| Compound | Symmetry | System | Method | Remark | Result |
|---|---|---|---|---|---|
| SbSe2 | C2/m | - | r2SCAN and r2SCAN+rVV10 | - | total (electronic + ionic) dielectric constant 122.0 |
| (110) La2OSe2 surface | Cmc21, no. 36 | slab thickness = 12.0 Å | r2SCAN meta-GGA | - | surface IP 5.14 eV |
| TiHf2S6 | C2/m, no. 12 | at a temperature of 300 K | r2SCAN+rVV10 | - | third-order anharmonic force in classically sampled thermal configurations as a percent of the harmonic force 17; four-phonon share of heat-carrying phonon scattering in per cent 13; Wigner coherence term as a percentage of total κL 6 |
| ErNaO2 | I41/amd, no. 141 | - | r2SCAN meta-GGA | - | net spin moment 0.75 μB/atom |
| sodium metaborate | Cc, no. 9 | - | DFT (PBEsol) | - | bulk modulus B0 42 GPa |
| phosphorus(III) chloride | Pnma, no. 62 | - | r2SCAN with spin–orbit coupling | - | magnitude of the valence-band spin splitting 0.00 meV; spin-splitting coefficient αVB 0.00 eV Å; conduction-band spin splitting 0.00 meV; spin-splitting coefficient α for conduction electrons 0.00 eV Å |
| BaNi3FeO8 | C2/m | - | r2SCAN+U shifted to the HSE06 gap | - | calculated energy difference ΔE (absorption onset minus band gap) 0.24 eV; direct absorption onset at α = 10 μm⁻¹ 3.34 eV; linear absorption coefficient (direct transitions, 589 nm) 0.00 per μm; limiting efficiency of a 0.5-micrometre-thick solar cell based on the direct absorption spectrum 14.0 % |
| Ni7Ti6 | R-3m, no. 166 | - | r2SCAN meta-GGA | - | ΔHf -0.36 eV atom⁻¹ |
| AuPd4Mg3 | Pmmm, no. 47 | - | r2SCAN meta-GGA | - | mean Bader effective charge QB of Mg 1.59 e; mean Bader effective charge QB of Pd -1.03 e; mean Bader effective charge QB of Au -0.63 e |
| Pd2Y6S | P21/c, no. 14 | - | r2SCAN meta-GGA | - | mean Y Bader volume 22.3 Å3; mean Pd Bader volume 39.4 Å3; mean S Bader volume 26.2 Å3 |
| LaCs3I6 | P42/m, no. 84 | - | r2SCAN+rVV10 | - | bulk modulus B0 13 GPa |
| PtNi4V | P21/m, no. 11 | - | r2SCAN meta-GGA | - | ħω_p 2.90 eV; r.m.s. Fermi speed 2.02 ×10⁵ m/s; bulk resistivity × electron mean free path 13.3 ×10⁻¹⁶ Ω m²; plasma frequency along the direction where it is lowest 2.47 eV; largest intraband plasma frequency 3.09 eV; product of bulk resistivity and mean free path (ρ0λ) along the optimal axis 10.7 ×10⁻¹⁶ Ω m² |
| AgYLa | I4mm, no. 107 | - | r2SCAN meta-GGA | - | CIELAB lightness L* 81; a* value 1; CIE b* 4; chroma in the CIE L*a*b* colour space 4 |
| Cu6As4S9 | P1, no. 1 | Ge_As, Wyckoff 1a (0.26, 0.75, 1.0), at the chemical potential limit that most favors the defect | r2SCAN with HSE06 band edges | - | formation energy at the VBM for charge state 0 0.74 eV; formation energy at the VBM for charge state -1 0.78 eV |
| rhodium aluminide | P213, no. 198 | - | PBEsol+DMFT | - | maximum long-time d-shell magnetic moment in the paramagnetic phase 0.021 μB; largest instantaneous d-electron local moment 1.125 μB; quasiparticle mass enhancement 1.078 |
| AcMoB2O6 | R-3, no. 148 | - | r2SCAN+U | - | abs(m_spin) on Mo (SOC) 1.81 μB; net spin moment with SOC 3.00 μB per formula unit |
| melt-quenched amorphous O-La-Si (18.2 at.% La and 18.2 at.% Si, balance O) | - | Si_O | HSE06 hybrid DFT | this method missed its lab check; a learned potential made the glass; often inside a band | standard deviation of the vertical 0 → -1 trap level above the valence band edge, taken over sites 0.16 eV |
| corundum-type Nb2Co4O9 | - | - | B3LYP | - | calculated E_gap 3.50 eV |
| beryllium phosphinate | P41212, no. 92 | H_i, assuming phase equilibrium with the bulk decomposition products | r2SCAN+rVV10 with HSE06 band edges | - | formation energy with the Fermi level at midgap 1.57 eV |
| tripotassium sodium disulfate | P-3m1, no. 164 | - | r2SCAN meta-GGA | - | ΔHf -2.03 eV atom⁻¹ |
| Cu3La3Sb4 | I-43d, no. 220 | conduction-band electrons | r2SCAN with spin–orbit coupling | The undoped crystal's own electrons and holes change the coefficient by 10 μV/K or more up to 10¹⁹ per cm³ at 600 K and up to 10¹⁹ at 900 K, and the second set's often at heavier doping and lower temperature too. Those values hang on the gap, and on giving electrons and holes the same relaxation time. r2SCAN usually makes a gap too narrow. HSE06 gives these bands a gap of 0.40 eV | max. power factor/τ (T = 300 K) 4.0 ×10¹⁰ W/(m K² s); max. power factor/τ (T = 600 K) 11 ×10¹⁰ W/(m K² s); max. power factor/τ (T = 900 K) 19 ×10¹⁰ W/(m K² s) |
| cubic Ca3AsN | - | p-type carriers | HSE06 with spin–orbit coupling | - | thermoelectric power (TEP) at 600 K with doping of 1e+18 per cubic centimetre 508 μV/K; thermoelectric power (TEP) at 600 K with doping of 1e+19 per cubic centimetre 314 μV/K; thermoelectric power (TEP) at 600 K with doping of 1e+20 per cubic centimetre 150 μV/K; thermoelectric power (TEP) at 600 K with doping of 1e+21 per cubic centimetre 56 μV/K |
| MgTi2Mo | P4/mmm | - | DFT (PBEsol) | - | minimum optical phonon frequency ω_min at the Γ point (imaginary modes negative) 129.5 cm⁻¹ |
| Ni5ScP2 | Immm, no. 71 | - | r2SCAN meta-GGA | - | CIELAB lightness L* 76; a* value 2; CIE b* 8; chroma in the CIE L*a*b* colour space 8 |